Computed values

When zinc-blende SiGe is calculated with PBEsol, the unit cell volume (8 atoms) is 171.6 Å³. When NiPd2Fe (P4/mmm) is calculated with MACE-MPA-0 (machine-learned potential), the unit cell volume is 54.65 Å³ and the number of atoms in the cell is 4. When W₂NbC₂Si (Amm2, no. 38) is calculated with PBEsol, the unit cell volume (Z = 2) is 148.5 Å³. When MnNiCu2 (I4/mmm) is calculated with HSE06, the unit cell volume is 101.5 Å³, the number of formula units Z is 2 and the volume per atom is 12.69 Å³.